Calculated properties

O7SeTe2 (Pmn2_1, orthorhombic); r²SCAN+rVV10; b-axis κ_l at T = 300 K obtained by solving the BTE with the r²SCAN functional 1.35 W/(m·K); lattice contribution to the c-axis thermal conductivity at 300 K from Boltzmann transport theory at the r2SCAN level 2.28 W/(m·K); cutoff MFP giving half of the total lattice thermal conductivity at 300 K by the BTE with the r2SCAN meta-GGA 15.0 nm; isotope-pure κ_ph at T = 300 K, averaged over directions (BTE, r2SCAN) 1.65 W/(m·K); proportion of heat-carrying phonon scattering due to four-phonon interactions in an r2SCAN BTE calculation at 300 K 15.0 %; κ_lat along the highest-conductivity axis (T = 300 K, r2SCAN+rVV10) 2.3 W/(m·K)